Simulation summary

Calculations on Mn2PdAu in I4/mmm with r²SCAN yield a largest atomic magnetic moment of 4.15 μB, a magnetization of 0.00 T, an absolute value of the spin polarization at E_F of 0.00 % and a lowest energy among non-FM spin configurations, referenced to FM of -106 meV per magnetic atom.
With r²SCAN, we obtain for RuCu2O6 in P2_1/m (remark: the magnetic order is undecided) a largest atomic magnetic moment of 0.23 μB, a magnetization of 0.00 T, an absolute value of the spin polarization at E_F of 41 % and a lowest energy among non-FM spin configurations, referenced to FM of 0.0 meV per magnetic atom.